Computed values

| Compound | Space group | Functional | Magnetic moment [μB per atom] |
|---|---|---|---|
| Mg2Fe2Se5 | Pca21 | r2SCAN+rVV10 | 0.0 |
| PuSe2 | P4/nmm | r²SCAN | 1.7 |